DFT-PBEsol gives hexagonal Ti3GeC2 (P63/mmc) a conventional cell volume (12 atoms) of 144.0 Å³.
DFT-r2SCAN predicts that cubic Ni-Zn-Ti compound Ni2ZnTi (Fm-3m) has a conventional cell volume (Z = 4) of 196.3 Å³.
DFT-r2SCAN predicts that triclinic CuMnO2 (copper manganese oxide) (P-1) has a conventional cell volume (4 atoms) of 45.88 Å³.
DFT (LDA) predicts that rhombohedral Zn2SeTe (R3m) has a conventional cell volume (hexagonal axes) of 294.7 Å³ and a number of atoms in the cell of 12.
DFT-r2SCAN predicts that tetragonal SrCuTeF (P4/nmm) has a conventional cell volume of 165.5 Å³, a number of atoms in the cell of 8 and a volume per atom of 20.69 Å³.
rMS-RPBEl gives trigonal Nb3TiC2Ge2 (P3m1) a conventional cell volume of 112.4 Å³, a number of atoms in the cell of 8 and a volume per atom of 14.06 Å³.
DFT-PBEsol predicts that orthorhombic Cr3CP (Cmcm) has a conventional cell volume (20 atoms) of 204.4 Å³.
DFT (LDA) predicts that cubic BN (boron nitride) (F-43m) has a conventional cell volume of 46.00 Å³ and a number of atoms in the cell of 8.
DFT-PBEsol predicts that tetragonal ScCu2PS2 (I4/mmm) has a conventional cell volume (12 atoms) of 212.8 Å³.
r2SCAN+U predicts that TlIn2WF8 (C2/m) has a conventional cell volume (24 atoms) of 432.0 Å³.
DFT-PBE predicts that monoclinic CdBr2Cl4 (P2/m) has a conventional cell volume (Z = 1) of 231.7 Å³.
DFT-r2SCAN gives rhombohedral Ca4Te3S (R3m) a conventional cell volume (hexagonal axes) of 973.9 Å³ and a number of formula units Z of 3.
DFT-r2SCAN gives monoclinic Ga2Al2AsSb3 (Cm) a conventional cell volume (16 atoms) of 439.8 Å³.
DFT-r2SCAN predicts that orthorhombic Ca2Si3 (calcium silicide) (Cmcm) has a conventional cell volume (20 atoms) of 435.4 Å³ and a volume per atom of 21.77 Å³.
DFT-PBEsol gives trigonal Co-Al compound CoAl3 (P-3m1) a conventional cell volume (Z = 1) of 55.95 Å³.
DFT-r2SCAN gives Cu3BrI2 (Imm2) a conventional cell volume of 308.6 Å³ and a number of atoms in the cell of 12.